Calculated properties

According to DFT (r2SCAN), YNiP [P6̄m2, no. 187] has a ħω_p of 4.15 eV, a Fermi-surface rms average of vF of 4.96 ×10⁵ m/s, an interconnect figure of merit ρλ of 14.9 ×10⁻¹⁶ Ω m², a minimum plasma energy ħω_p of 3.68 eV, a maximum plasma energy ħω_p of 4.37 eV and a ρλ along the most favorable axis of 14.5 ×10⁻¹⁶ Ω m².
According to DFT (r2SCAN), Y2PtZn3 [Pmm2] has a reflectance (λ = 450 nm) of 50 %, a reflectance (λ = 550 nm) of 69 %, a reflectance (λ = 633 nm) of 70 % and a reflectance (λ = 650 nm) of 70 %.
According to hybrid DFT (HSE06), ordered Hg₀.₅Zn₀.₅Se [P3m1, no. 156] (constrained to the HgZnS₂ lattice) has a calculated energy gap of 0.91 eV.
According to DFT (r2SCAN), La₂AgIn₃ [Pmm2, no. 25] has a minimum silver–indium bond distance d_min of 2.81 Å, a shortest In–In distance of 2.90 Å, a minimum lanthanum–indium bond distance d_min of 3.39 Å and a minimum lanthanum–silver bond distance d_min of 3.42 Å.
According to r2SCAN+rVV10, C₁₅H₁₂N₄OS [P1̄, no. 2] has an E_hull of 222 meV per atom, an atomization energy per atom of 5.16 eV/atom and a density of 1.59 g/cm^3.
At the DFT (r2SCAN) level, Ti₂MoAu [P4/mmm, no. 123] shows a formation energy per atom of -0.37 eV/atom.
At the DFT (r2SCAN) level, SmRe₂ [P6₃/mmc, no. 194] shows an unscreened free-electron (Drude) plasma energy of 3.73 eV, a lowest bare plasma energy over all polarisations of 3.66 eV, a lowest plasmon excitation energy of 16.60 eV, a −ε′/ε″ (633 nm) of 0.19, a solar absorptance of an opaque sample of 35 % and a T_lum (film thickness 10 nm) of 16 %.
According to DFT (r2SCAN), BaPdCuAl₅ [Imm2, no. 44] has a reflectance (λ = 450 nm) of 60 %, a reflectance (λ = 550 nm) of 58 %, a reflectance (λ = 633 nm) of 57 % and a reflectance (λ = 650 nm) of 56 %.
According to DFT (r2SCAN), Ti₂NbAl [Cmcm, no. 63] has a ⟨ε2^inter⟩ (800–2500 nm) of 47.
At the DFT (PBEsol) level, A15 Nb3Si [Pm-3n] (+2.4% biaxial strain in the (111) plane) shows a DOS within ~0.2 eV of EF of 1.291 states/eV per atom, a total energy per atom referenced to zero strain of 15.26 meV per atom and a mean in-plane stress (negative in compression) of 6.118 GPa.
At the DFT (r2SCAN) level, LaNi3Pt2 [P6/mmm] shows a N(EF) including spin-orbit coupling of 0.64 per eV per atom and a cohesive energy including spin-orbit coupling of 5.14 eV/atom.
According to DFT (r2SCAN), ScPdGa₃ [Pm3̄m, no. 221] has a mean Sc Bader volume of 11.4 Å3, a mean Pd Bader volume of 19.0 Å3 and a mean Ga Bader volume of 17.5 Å3.